Computed values

orthorhombic As1 Nb1 Ni1(100) surface in Pnma (terminated by Nb over Ni) was studied in r²SCAN, where its surface relaxation Δz of the outer Nb atoms (relative to the slab center, outward positive) equals -0.64 Å.